First-principles data

## Ba3Sc2O5F2 (I4/mmm)
r²SCAN results
M_tot: 0.00 μB per formula unit